Computed values

ErPPd (No. 62) / DFT (r2SCAN) / elastic constant (C11) 178 GPa / elastic constant (C12) 91.4 GPa / elastic constant (C13) 77.0 GPa / elastic constant (C22) 226 GPa / elastic constant (C23) 104 GPa / elastic constant (C33) 237 GPa
PbSe2 (I4/mcm) / r2SCAN+rVV10 / elastic constant (C11) 77.0 GPa / elastic constant (C12) 59.1 GPa / elastic constant (C13) 36.2 GPa / elastic constant (C33) 74.8 GPa / elastic constant (C44) 26.8 GPa / elastic constant (C66) 39.9 GPa
AuF6Sr (No. 2) / DFT (r2SCAN) / elastic constant (C11) 101 GPa / elastic constant (C12) 38.9 GPa / elastic constant (C13) 34.4 GPa / elastic constant (C22) 69.4 GPa / elastic constant (C23) 36.5 GPa / elastic constant (C33) 72.4 GPa
C13H14BrN3O2 (No. 2) / r2SCAN+rVV10 / elastic constant (C45) -2.0 GPa / elastic constant (C46) -1.5 GPa / elastic constant (C56) -0.1 GPa